Task: estimate the LDA result for trigonal GeSc4Te7 [No. 164].
Answer: conventional cell volume (12 atoms) 332.6 Å³

Q: What does mBEEF give for trigonal LaNiO6Br [No. 149] (remark: not the ground state)?
A: The conventional cell volume (9 atoms) is 114.2 Å³ and the volume per atom is 12.69 Å³.

Q: What does PBEsol give for chalcopyrite ZnSnAs2?
A: The conventional cell volume (Z = 4) is 400.3 Å³.

Task: estimate the LDA result for LaIrSiO [P4/nmm].
Answer: conventional cell volume (Z = 2) 128.0 Å³

Task: estimate the r2SCAN result for cubic NbRhCo4 [No. 216].
Answer: conventional cell volume (Z = 4) 297.2 Å³

Task: estimate the r²SCAN+rVV10 result for Li2H [Pbcn].
Answer: conventional cell volume (Z = 4) 140.4 Å³

Task: estimate the SevenNet-0 (machine-learned potential) result for PdGaO2 [R-3m].
Answer: conventional cell volume (hexagonal axes, Z = 3) 140.4 Å³

Task: estimate the r²SCAN+U result for rhombohedral CoRuO3 [No. 161].
Answer: conventional cell volume (hexagonal axes) 310.5 Å³, number of atoms in the cell 30 and volume per atom 10.35 Å³

Task: estimate the PET-OMat-S (machine-learned potential) result for orthorhombic SnPtTe4 [No. 74].
Answer: conventional cell volume (Z = 4) 778.5 Å³

Q: What does PET-OMat-S (machine-learned potential) give for triclinic Ba3SrN4Br2 [No. 1]?
A: The conventional cell volume (10 atoms) is 249.2 Å³ and the volume per atom is 24.92 Å³.

Task: estimate the PET-OMat-S (machine-learned potential) result for cubic GeC7 [No. 215].
Answer: conventional cell volume 57.73 Å³, number of formula units Z 1 and volume per atom 7.216 Å³

Q: What does r2SCAN give for tetragonal SrCuGe [No. 109]?
A: The conventional cell volume is 274.8 Å³, the number of formula units Z is 4 and the volume per atom is 22.90 Å³.

Task: estimate the r2SCAN result for Sc2Fe2C3 [C2/m].
Answer: conventional cell volume (14 atoms) 160.3 Å³ and volume per atom 11.45 Å³

Q: What does r²SCAN+rVV10 give for orthorhombic AuICl2 [No. 62]?
A: The conventional cell volume is 477.1 Å³ and the number of atoms in the cell is 16.

Task: estimate the SevenNet-l3i5 (machine-learned potential) result for tetragonal Sr5In4Al [No. 123].
Answer: conventional cell volume 330.9 Å³ and number of atoms in the cell 10

Task: estimate the PET-OMat-S (machine-learned potential) result for monoclinic HfV3Co4Si4 [No. 6].
Answer: conventional cell volume 152.1 Å³ and number of formula units Z 1

Task: estimate the LDA result for monoclinic RuPd2NiSi4 [No. 6].
Answer: conventional cell volume 106.3 Å³ and number of formula units Z 1

Task: estimate the r²SCAN+rVV10 result for triclinic C9H15NO7S [No. 1].
Answer: conventional cell volume (33 atoms) 277.5 Å³ and volume per atom 8.410 Å³

Q: What does BEEF-vdW give for CuSbSn [P4/nmm]?
A: The conventional cell volume is 145.1 Å³ and the number of formula units Z is 2.

Q: What does r2SCAN give for orthorhombic SrMg2Pd [No. 63]?
A: The conventional cell volume is 404.8 Å³ and the number of atoms in the cell is 16.

Q: What does PBE give for orthorhombic GaTaO4 [No. 36]?
A: The conventional cell volume is 311.3 Å³ and the number of formula units Z is 4.

Task: estimate the r²SCAN+D3(BJ)-ATM+SOC result for rhombohedral HgCdTe2 [No. 160].
Answer: conventional cell volume (hexagonal axes) 416.3 Å³, number of atoms in the cell 12 and volume per atom 34.69 Å³

Task: estimate the r2SCAN result for Sc3Au5 [P4/mmm].
Answer: conventional cell volume 148.7 Å³ and number of atoms in the cell 8

Task: estimate the PBEsol result for tetragonal HoRh2B2C [No. 139] (remark: not the ground state).
Answer: conventional cell volume (12 atoms) 144.4 Å³ and volume per atom 12.03 Å³